Simulation summary

InTaSe2 (P-6m2) by r²SCAN → magnetic moment 0.00 μB per formula unit
KCd4As3 (P4/mmm, no. 123) by r2SCAN+rVV10 → total magnetic moment per formula unit 0.00 μB
VCu (P21/m, no. 11) by r²SCAN → net magnetic moment 0.00 μB per formula unit
PtCrO4 (P2/m, no. 10) by r²SCAN → magnetic moment 2.00 μB/formula unit
Na2ThN2 (P-3m1, no. 164) by r2SCAN+rVV10 → net magnetic moment per formula unit 0.00 μB
MnFe2Co (Pmmm, no. 47) by vdW-DF-cx (remark: another spin order may be lower) → total magnetic moment per formula unit 7.92 μB
InSnO3 (R-3, no. 148) by r²SCAN → total magnetic moment per formula unit 0.00 μB
spinel Na2WO4 by r²SCAN → magnetic moment 0.00 μB/formula unit
Ca3Sc4O9 (C2/m, no. 12) by r²SCAN → net magnetic moment 0.00 μB per formula unit
VSe2 (Fmm2) by r2SCAN+rVV10 → net magnetic moment 0.00 μB per formula unit
Zr2Bi (I4/mmm) by r2SCAN+rVV10 → total magnetic moment 0.00 μB per formula unit
CoAu2Ga2 (P3m1) by HSE (remark: another spin order may be lower) → magnetic moment 2.01 μB per formula unit
YHO (P-43m) by r²SCAN → net moment 0.00 μB per formula unit
Ba2Pd4GaSn (P-3m1, no. 164) by r2SCAN+rVV10 → total magnetic moment per formula unit 0.00 μB
Bi3V16O32 (P1) by r2SCAN+U (remark: the magnetic order is undecided) → total spin moment 23.00 μB/formula unit
triclinic CuWO4 (P-1) by r2SCAN+U → net magnetic moment 0.00 μB/formula unit
BaZnCoF6 (C2/c) by r2SCAN+U → total spin moment 3.00 μB/formula unit
Rb3InN2 (R-3m) by GGA-PBE → total magnetic moment 0.00 μB per formula unit
Ti6Os7P5 (P-6, no. 174) by r²SCAN → net moment 0.00 μB/formula unit
SrAuCrTe3 (P21/m) by r2SCAN+rVV10 → magnetic moment 0.00 μB per formula unit
Mn3Fe8Si5 (Pm-3m, no. 221) by r²SCAN → net magnetic moment 0.00 μB/formula unit
elpasolite Rb2KFeF6 by r2SCAN+U (remark: the magnetic order is undecided) → magnetic moment 5.0 μB per formula unit
Na2Mn3Cl8 (R-3m, no. 166) by r2SCAN+U (remark: the magnetic order is undecided) → magnetic moment 0.00 μB/formula unit
α-UO3 (P-3m1, no. 164) by r²SCAN → total spin moment 0.00 μB per formula unit
NaAlF4 (Cmcm, no. 63) by HSE → magnetic moment per formula unit 0.00 μB
Ti6GaSn (P-6m2) by GGA-PBEsol → net magnetic moment per formula unit 0.00 μB
Co2PdNi (I-4m2, no. 119) by HSE (remark: doubtful: the cells may be in different spin or electronic states, so their differences needn't come from the stated change; another spin order may be lower) → total spin moment 5.34 μB/formula unit
Sn(OH)I (P21/m, no. 11) by rev-vdW-DF2 → magnetic moment 0.00 μB per formula unit
Er3Si5 (P-62m) by r²SCAN (remark: 4f moments left out) → total spin moment 0.00 μB per formula unit
GaAl3N4 (P-3m1) by HSE → net moment 0.00 μB per formula unit
Th2MnCoC2H2 (P42/mnm, no. 136) by r²SCAN → total spin moment per formula unit 0.00 μB
Mg4SiS6 (Cc, no. 9) by r²SCAN → total magnetic moment 0.00 μB per formula unit